At the r²SCAN level, Na2W2O7 (space group Cmc21) shows a cell volume V (Z = 4) of 552.6 Å³.